compound; space group; theory; remark; result
Cu2SiS3(010) covered by Au(110); -; r²SCAN+rVV10; this method failed a lab check: work of separation; interface separation energy 1.26 J/m^2
K2SnSbH; P2_1/m; HSE06; -; theoretical bandgap energy 0.95 eV
Ba4(HF2)(PF6)3F4; P-1; r2SCAN; -; "shear modulus 14.6 GPa; elastic modulus 37.8 GPa; Poisson's ratio σ 0.30; D_calc 4.09 g cm⁻³; bulk modulus under hydrostatic loading 30.3 GPa; elastic anisotropy (universal index) 1.0"
CuPt-ordered Ga0.5Al0.5As; -; r2SCAN; signs depend on the cell's orientation; "piezoelectric modulus e15 0.10 C m⁻²; piezoelectric modulus e22 0.12 C m⁻²; piezoelectric modulus e31 0.08 C m⁻²; piezoelectric modulus e33 -0.16 C m⁻²"
ordered Mg0.5Cd0.25Zn0.25Se; P-42m; r²SCAN+D3(BJ)-ATM; -; "frequency of the lowest Γ-point optical mode (negative values denote imaginary frequencies) 54.03 cm⁻¹; ε_∞ (isotropic average) 5.214; orientationally averaged refractive index in the long-wavelength limit 2.283; optical birefringence (extraordinary minus ordinary) -0.029"
Sc5CS5; C2/m; r2SCAN; metallic, and in good metals electrons carry most of the heat; "K/G 1.41; longitudinal acoustic velocity 7.58 km s⁻¹; shear sound velocity 4.58 km s⁻¹; average acoustic velocity 5.06 km s⁻¹; Debye temperature T_D 573 K; lower limit of lattice thermal conductivity 1.3 W/(m K)"
CaSb2F12; C2; HSE06; -; "electronic contribution to the dielectric constant 2.03; index of refraction (n) 1.42; optical anisotropy Δn 0.003; below-gap reflectance 0.031; electronic part of the polarisability (α_el) 12.8 Å³ per formula unit"
intermetallic ZrIr; Cmcm; r²SCAN, from the Fermi surface; -; average unscreened plasma frequency 4.25 eV
C15H11ClN2O3; P-1; r²SCAN+rVV10; -; "Bader volume averaged over C sites 9.3 Å3; Bader volume averaged over H sites 6.5 Å3; Bader volume averaged over O sites 15.4 Å3; Bader volume averaged over N sites 22.3 Å3; Bader volume averaged over Cl sites 30.0 Å3"
CsKRb2Mg4P4; I4mm; vdW-DF2; -; E_f -0.77 eV/atom
CaSi2B2O8; Pnma; r2SCAN; -; "electron polaron coupling constant α 2.32; electron polaron binding energy 194 meV; electron-polaron mass m_pol 0.86 m₀; hole–LO-phonon Fröhlich coupling α_h 11.7; mean LO phonon frequency ω_LO 81 meV"
MgNi4O5(O2)2; P2/c; r²SCAN+U; -; "effective valence band density of states (300 K) 3.9e+19 cm^-3; energy offset ΔE to the next same-spin valence band 0.23 eV; magnitude of the VBM offset between spin channels 0.92 eV"